AlCdSbTe in Pmn21 was studied in an optimally tuned hybrid (PBE-based, with a spin-orbit correction), where its theoretical excess of the least direct gap over the band gap, by the optimally tuned hybrid equals 0.00 eV.
Within an optimally tuned hybrid (PBE-based, with a spin-orbit correction), AlGeSe in R-3m is found to have a theoretical excess of the least direct gap over the band gap, by the optimally tuned hybrid of 0.05 eV.
Within an optimally tuned hybrid (PBE-based, with a spin-orbit correction), WBa2O5 in P1 is found to have a theoretical excess of the least direct gap over the band gap, by the optimally tuned hybrid of 0.14 eV.
Within an optimally tuned hybrid (PBE-based, with a spin-orbit correction), ordered Ge0.125Si0.875 in P-43m is found to have a theoretical excess of the least direct gap over the band gap, by the optimally tuned hybrid of 0.00 eV.